Calculated properties

| compound | space group | method | result |
|---|---|---|---|
| monoclinic ordered Ta0.5Nb0.5SbO5 | #6 | r2SCAN meta-GGA | cell volume V 191.8 Å³; number of atoms in the cell 14 |
| B2Al3P4As | R3m | PET-MAD-S 1.6 (machine-learned potential) | unit cell volume (hexagonal axes) 521.6 Å³; number of atoms in the cell 30 |
| orthorhombic Pd4NiRh | #38 | DFT (PBEsol) | unit cell volume (Z = 2) 166.4 Å³ |
| rhombohedral Fe12As5 | #155 | r2SCAN+rVV10 | unit cell volume (hexagonal axes) 654.3 Å³; number of formula units Z 3 |
| tetragonal ordered PbS0.5Se0.5 | #123 | MACE-MPA-0 (machine-learned potential) | volume of the conventional unit cell (4 atoms) 115.3 Å³; volume per atom 28.83 Å³ |
| orthorhombic Co2YLa | #38 | MACE-MPA-0 (machine-learned potential) | unit cell volume (8 atoms) 170.5 Å³; volume per atom 21.32 Å³ |
| Ta2WNi | P4/mmm | SevenNet-l3i5 (machine-learned potential) | unit cell volume (Z = 1) 64.12 Å³ |
| SOD-ZnO | - | r2SCANh | cell volume V (12 atoms) 172.8 Å³ |
| tetragonal MgBaF4 | #123 | PET-MAD-S 1.6 (machine-learned potential) | cell volume V 86.50 Å³; number of atoms in the cell 6 |
| monoclinic Mo2VZr | #10 | DFT (PBEsol) | unit cell volume 63.84 Å³; number of atoms in the cell 4 |
| CsCl-type LaAg | - | DFT (PBEsol) | volume of the unit cell (Z = 1) 52.86 Å³; volume per atom 26.43 Å³ |
| monoclinic La2BaO4 | #11 | r2SCAN meta-GGA | volume of the conventional unit cell 296.5 Å³; number of atoms in the cell 14 |